Calculated properties

1. Ge3 Se2 Te1 (P3m1, trigonal), evaluated at temperature T = 600 K: r2SCAN+rVV10 frequency below which heat is carried in 100 nm grains (50%) 58 cm-1, frequency below which heat is carried in 100 nm grains (90%) 126 cm-1
2. Mn1 O12 V4 (C2, monoclinic), evaluated at temperature T = 300 K: r2SCAN+U median speed (heat carriers) 2.0 km/s
3. YAlO3 (Pnma): vdW-DF2 elastic constant C33 345 GPa, elastic constant C44 127 GPa, elastic constant C66 149 GPa
4. B4 Bi1 Ga3 O12 (R32, rhombohedral), evaluated at temperature T = 600 K: DFT (r2SCAN) median free path (heat carriers) 7.3 nm, median speed (heat carriers) 2.5 km/s, median lifetime (heat carriers) 3.6 ps
5. Al3 Co2 W3 (P-62m, hexagonal), (11-20) plane strained biaxially by -1.2%: EAM (force field) (remark: doubtful: the cells may differ in a second way, such as a distortion that only some of them made, so their differences needn't come from the stated change) energy relative to the unstrained cell -47.42 meV/atom, mean in-plane stress, positive in tension 4.808 GPa
6. C1 N5 O2 Rb1 (Cc, monoclinic): DFT (r2SCAN) mean on site force constant (Rb) 30 N/m, mean on site force constant (C) 803 N/m, mean on site force constant (O) 411 N/m, mean on site force constant (N) 640 N/m
7. Se2 Tl1 Y1 (P63/mmc, hexagonal), (0001) plane strained biaxially by +1%: DFT (PBEsol) lowest optical phonon at the zone centre (negative if imaginary) 35.49 cm⁻¹, mean electronic relative permittivity 8.486, long-wavelength refractive index (mean over directions) 2.913, birefringence (extraordinary less ordinary index) 0.139
8. Al2 Ga4 Sr3 (P-6m2, hexagonal): DFT (r2SCAN) reflectance (450 nm) 40 %, reflectance (550 nm) 37 %, reflectance (633 nm) 51 %, reflectance (650 nm) 51 %
9. Ba1 O3 (Aea2, orthorhombic): DFT (r2SCAN) (remark: signs depend on the cell's orientation) piezoelectric strain coefficient (d15) 12.0 pC/N, piezoelectric strain coefficient (d24) 8.0 pC/N, piezoelectric strain coefficient (d31) -5.9 pC/N, piezoelectric strain coefficient (d32) 11.4 pC/N, piezoelectric strain coefficient (d33) -12.5 pC/N
10. Ag1 Mg2 Pt1 (P4/mmm, tetragonal): DFT (r2SCAN) states at the Fermi level per eV per atom of its element (Pt 5d) 0.36, states at the Fermi level per eV per atom of its element (Ag 4d) 0.031
11. Mn5Cr3O16 (Cm): r2SCAN+U elastic constant (C44) 76.0 GPa, elastic constant (C55) 77.0 GPa, elastic constant (C66) 103 GPa, elastic constant (C15) -1.4 GPa, elastic constant (C25) 0.4 GPa, elastic constant (C35) 2.5 GPa
12. Cu3NiF6 (C2/m): r2SCAN+U energy above hull 154 meV/atom, density 4.49 g/cm³